DFT results

| formula | space group | theory | result |
|---|---|---|---|
| monoclinic C₂H₅ClN₄ | P2₁/c | r²SCAN+rVV10 | nearest-neighbour bond length d(H–N) 1.03 Å; nearest-neighbour bond length d(C–H) 1.08 Å; nearest-neighbour bond length d(C–N) 1.31 Å; nearest-neighbour bond length d(H–Cl) 2.14 Å |
| tetragonal Ta₄Ir₅Sb₅ | I4̄ | DFT-r2SCAN | nearest-neighbour bond length d(Ta–Ir) 2.58 Å; nearest-neighbour bond length d(Ir–Sb) 2.62 Å |
| Pr3AsS5Cl2 | Cc | DFT-r2SCAN | nearest-neighbour bond length d(As–S) 2.27 Å; nearest-neighbour bond length d(Pr–S) 2.81 Å; nearest-neighbour bond length d(Pr–Cl) 2.88 Å |
| monoclinic SrLa₃Rh₄O₁₂ | Pm | DFT-r2SCAN | nearest-neighbour bond length d(Rh–O) 2.02 Å; nearest-neighbour bond length d(La–O) 2.37 Å; nearest-neighbour bond length d(Sr–O) 2.42 Å |
| trigonal LiCaCeCl₆ | P3̄1c | r²SCAN+U | nearest-neighbour bond length d(Li–Cl) 2.60 Å; nearest-neighbour bond length d(Ca–Cl) 2.76 Å; nearest-neighbour bond length d(Ce–Cl) 2.77 Å |
| Mg2Zr3TiC2 | P3m1 | DFT-r2SCAN | nearest-neighbour bond length d(Ti–C) 2.15 Å; nearest-neighbour bond length d(Zr–C) 2.27 Å; nearest-neighbour bond length d(Mg–Ti) 3.20 Å; shortest Mg–Mg distance 3.28 Å |
| tetragonal ScTa₂Ru₃ | P4/mmm | DFT-r2SCAN | nearest-neighbour bond length d(Ta–Ru) 2.69 Å; nearest-neighbour bond length d(Sc–Ru) 2.80 Å |
| cubic LaMn₃Ti₄O₁₂ | Im3̄ | r²SCAN+U | nearest-neighbour bond length d(Ti–O) 1.98 Å; nearest-neighbour bond length d(Mn–O) 2.12 Å; nearest-neighbour bond length d(La–O) 2.66 Å |
| tetragonal Sr₄MgV₃O₁₂ | I4/mmm | r²SCAN+U | nearest-neighbour bond length d(V–O) 1.80 Å; nearest-neighbour bond length d(Mg–O) 2.04 Å; nearest-neighbour bond length d(Sr–O) 2.73 Å |
| monoclinic Na₂PaI₈ | C2/m | r²SCAN+rVV10 | nearest-neighbour bond length d(Pa–I) 2.94 Å; nearest-neighbour bond length d(Na–I) 3.07 Å |
| Sc2Co3Cu4 | Fmmm | DFT-r2SCAN | shortest Co–Co distance 2.33 Å; shortest Cu–Cu distance 2.38 Å; nearest-neighbour bond length d(Sc–Cu) 2.75 Å |
| tetragonal Rh₂ZnSi | P4/mmm | DFT-r2SCAN | nearest-neighbour bond length d(Rh–Si) 2.47 Å; nearest-neighbour bond length d(Rh–Zn) 2.67 Å |
| hexagonal V₄CoGaC₂ | P6̄m2 | DFT-r2SCAN | nearest-neighbour bond length d(V–C) 2.01 Å; nearest-neighbour bond length d(V–Co) 2.55 Å; nearest-neighbour bond length d(V–Ga) 2.68 Å |
| hexagonal TaCr | P6₃/mmc | DFT-r2SCAN | shortest Cr–Cr distance 2.37 Å; nearest-neighbour bond length d(Ta–Cr) 2.53 Å; shortest Ta–Ta distance 2.93 Å |
| tetragonal K₂NpI₂Cl₄ | I4/mmm | r²SCAN+U | nearest-neighbour bond length d(Np–Cl) 2.58 Å; nearest-neighbour bond length d(Np–I) 3.04 Å; nearest-neighbour bond length d(K–I) 3.74 Å |
| tetragonal SrNiAlSi₂ | I4̄m2 | DFT-r2SCAN | nearest-neighbour bond length d(Al–Si) 2.46 Å; nearest-neighbour bond length d(Ni–Si) 2.46 Å; nearest-neighbour bond length d(Sr–Si) 3.16 Å |
| monoclinic SrFeTeO₆ | C2 | r²SCAN+U | nearest-neighbour bond length d(Fe–O) 1.88 Å; nearest-neighbour bond length d(Te–O) 1.89 Å; nearest-neighbour bond length d(Sr–O) 2.52 Å |
| HfZrGe4 | Amm2 | DFT-r2SCAN | shortest Ge–Ge distance 2.58 Å; nearest-neighbour bond length d(Hf–Ge) 2.76 Å; nearest-neighbour bond length d(Zr–Ge) 2.78 Å |
| monoclinic Sc₂MgHfAs₄ | P2/m | DFT-r2SCAN | nearest-neighbour bond length d(Hf–As) 2.71 Å; nearest-neighbour bond length d(Sc–As) 2.72 Å; nearest-neighbour bond length d(Mg–As) 2.74 Å |
| cubic Ca₄Ru₆O₁₉ | I23 | DFT-r2SCAN | nearest-neighbour bond length d(Ru–O) 1.90 Å; nearest-neighbour bond length d(Ca–O) 2.26 Å |
| cubic La₃Rh₃Te₄ | I4̄3d | DFT-r2SCAN | nearest-neighbour bond length d(Rh–Te) 2.76 Å; nearest-neighbour bond length d(La–Rh) 3.05 Å |
| MnOF | C2 | r²SCAN+U | nearest-neighbour bond length d(Mn–O) 1.87 Å; nearest-neighbour bond length d(Mn–F) 1.93 Å |
| Li2W(PO4)2 | P21/c | r²SCAN+U | nearest-neighbour bond length d(P–O) 1.49 Å; nearest-neighbour bond length d(Li–O) 1.82 Å; nearest-neighbour bond length d(W–O) 2.03 Å |
| monoclinic Ag₃NpSe₄ | C2/m | DFT-r2SCAN | nearest-neighbour bond length d(Ag–Se) 2.66 Å; nearest-neighbour bond length d(Np–Se) 2.80 Å |
| Mg2PtCu | I-4m2 | DFT-r2SCAN | nearest-neighbour bond length d(Mg–Cu) 2.72 Å; nearest-neighbour bond length d(Mg–Pt) 2.72 Å |
| rhombohedral Mg₃PN | R3̄c | DFT-r2SCAN | nearest-neighbour bond length d(Mg–N) 2.10 Å; nearest-neighbour bond length d(Mg–P) 2.64 Å |
| orthorhombic LaCu₆Al₆ | Immm | DFT-r2SCAN | shortest Cu–Cu distance 2.51 Å; nearest-neighbour bond length d(Cu–Al) 2.53 Å; shortest Al–Al distance 2.62 Å; nearest-neighbour bond length d(La–Al) 3.03 Å |
| tetragonal NiFeTe₂ | P4̄m2 | r²SCAN+rVV10 | nearest-neighbour bond length d(Fe–Te) 2.55 Å; nearest-neighbour bond length d(Ni–Te) 2.55 Å |
| orthorhombic lithium tetrahydridoborate | Ama2 | DFT-r2SCAN | nearest-neighbour bond length d(B–H) 1.21 Å; nearest-neighbour bond length d(Li–H) 2.00 Å |
| cubic BaSr₇Nb₈O₂₄ | Pm3̄m | DFT-r2SCAN | nearest-neighbour bond length d(Nb–O) 2.02 Å; nearest-neighbour bond length d(Sr–O) 2.83 Å; nearest-neighbour bond length d(Ba–O) 2.89 Å |
| tetragonal AuInGa | P4/nmm | DFT-r2SCAN | nearest-neighbour bond length d(Au–Ga) 2.66 Å; nearest-neighbour bond length d(Au–In) 2.85 Å |
| monoclinic Rb₂HAsO₄·6H₂O | Cc | DFT-r2SCAN | nearest-neighbour bond length d(H–O) 0.97 Å; nearest-neighbour bond length d(As–O) 1.67 Å; nearest-neighbour bond length d(Rb–O) 2.81 Å |